Compound, Symmetry, Case, Theory, Net magnetic moment [μB per atom]
BiSnIrO6, P-31c, -, DFT (r2SCAN), 0.2
VSe2, R3m, at 1 GPa, r²SCAN+D3(BJ), 0.3
tetragonal Fe3B, I-4, -, DFT (r2SCAN), 1.8
(110) NbFeIrAl surface, F-43m, t_film = 6.4 Å, HISS, 0.4
NbFe2Pt9, P4/mmm, -, DFT (r2SCAN), 0.0
Er2CCl2, P-3m1, -, DFT (LDA), 1.2
LiPuCl5, C2/c, -, r²SCAN+rVV10, 0.6
Ba2RhNpS6, C2/m, -, DFT (r2SCAN), 0.2
RbCaMn2I8, P-3, -, r²SCAN+U+rVV10, 0.8
AgCuInGaS4, I-4, -, DFT (r2SCAN), 0.0
V12AlSb3, Pmmm, -, DFT (r2SCAN), 0.1
Cs2Ni(CN)4, I4/mcm, -, DFT (r2SCAN), 0.0
CuCr5Se8, F-43m, -, DFT (r2SCAN), 1.1
Fr2U3S8, C2/m, -, r²SCAN+rVV10, 0.0
Fe4Pt2Pd3, C2/m, -, DFT (r2SCAN), 1.6
Ac2MgMnS5, Cmc21, -, DFT (r2SCAN), 0.0